Computed values

Compound, Symmetry, Functional, Result
PdCa3O4, Immm, r2SCAN+rVV10, D_calc 4.60 g/cm3; energy relative to competing phases 49 meV per atom; cohesive energy of the solid 5.41 eV/atom
Sc5YN6, P-3m1, PET-OMAD-S (machine-learned potential), V/N 12 Å3/atom
wolframite indium tantalate, -, GGA-PBEsol, directional harmonic mean hole mass ⟨1/m_h*⟩⁻¹ 1.981 m_0; modulus of rigidity (Hill average) 71.48 GPa; VRH Young's modulus 189.5 GPa; Poisson's ratio (Hill) 0.326; polycrystalline longitudinal elastic wave velocity v_l 5.798 km s⁻¹
NaCu3S, P4/nmm, r2SCAN+rVV10, "net transport spin polarization along the majority-spin direction 0.0 %; rms Fermi velocity 5.66 10⁵ m/s; ω_p,min over all directions 0.49 eV; ρλ figure of merit 34.0 10⁻¹⁶ Ω m²; best-axis ρλ product 23.1 10⁻¹⁶ Ω m²; resistivity scaling figure of merit ρ_0 × λ (worst axis) 684.2 10⁻¹⁶ Ω m²"
RhAsTe, P213, "r2SCAN+rVV10, averaged at 300 K", avg. m_h* 0.31 m_0
RuMn4B2P, I4/mcm, r²SCAN, formation enthalpy -0.4 eV/atom
AgCaSeF, P4/nmm, HSE, calculated E_g^dir 2.05 eV
Ag2CrO2, P-3m1, r²SCAN, maximum on-site magnetic moment 2.30 μ_B; saturation magnetic polarisation J_s 0.49 T; abs(P(E_F)) 84 %; energy change from FM to the most stable non-FM ordering 5 meV per magnetic atom